Simulation summary

## Ag₆GaSb in P6̄m2
PET-OMAD-S (machine-learned potential) results
cell volume: 140.1 Å³
number of atoms in the cell: 8

## Sc4HfRu in P4/mmm
r2SCAN+rVV10 results
unit-cell volume: 130.1 Å³
number of atoms in the cell: 6

## rubidium dysprosium sulfate in Pnna
r²SCAN results
cell volume: 659.0 Å³
number of atoms in the cell: 48

## Hf₄NO in P2₁/c
PBEsol results
unit cell volume: 179.6 Å³
number of atoms in the cell: 12

## TiS2 in P42/mnm
optB86b-vdW results
unit cell volume (6 atoms): 116.1 Å³

## Cu₂AuAsSe₄ in I4̄2m
TM results
unit cell volume (16 atoms): 355.0 Å³

## BiBO3 in P21/c
r²SCAN results
volume of the conventional unit cell (Z = 4): 254.2 Å³

## Ca₆Pd₅RhF₂₄ in Fmmm
HSE06 results
unit cell volume (Z = 4): 1966 Å³

## Ba₄CoFeN₄ in Pnma
r²SCAN results
unit cell volume: 862.8 Å³
number of formula units Z: 4

## Ca3Ga in Pm-3m
r²SCAN results
unit cell volume: 122.2 Å³
number of formula units Z: 1

## KLaIn₂Cl₆ in R3
B3PW91 results
unit cell volume (hexagonal axes): 1111 Å³
number of formula units Z: 3

## Sn4S4TeSe3 in Pm
rev-vdW-DF2 results
conventional cell volume: 306.7 Å³
number of formula units Z: 1